[HSE] K4RhO4 (potassium rhodium oxide) (C2/m, No. 12): calculated least direct gap = 2.58 eV
[r²SCAN] ordered InSbS1.5Se1.5 (R3m, No. 160), ε_biax = +2% in the (0001) plane, all other strains zero: calculated band gap = 1.04 eV
[r²SCAN] Ba3Ge6O9N4 (P3, No. 143), gap: HSE06, wavelength: 589, thickness: 500: calculated Kane energy of the transition across the least direct gap = 0.17 eV
[r2SCAN+D3(BJ)] O2ClF (Cc, No. 9) (remark: doubtful: two programs disagree under rev-vdW-DF2): volume = 15.2 Å³/atom
[r²SCAN] magnesium hafnate (R3c, No. 161) (remark: signs depend on the cell's orientation): Pockels coefficient (r33) = 6.99 pm/V, Pockels coefficient (r22) = -1.54 pm/V, Pockels coefficient (r51) = 0.73 pm/V, Pockels coefficient (r13) = -0.72 pm/V
[HSE] titanite-type CaAlSiO4F: calculated band gap = 7.27 eV
[r2SCAN+rVV10] CsCmSiS4 (Pnma, No. 62): volume = 26.8 Å³/atom
[GGA-PBEsol] Li3SO4F (P-43m, No. 215): formation energy = -2.12 eV/atom